{"formula": "fcc Cu", "xc": "DFT (PBE)", "volume of the unit cell (4 atoms) [Å³]": 47.75}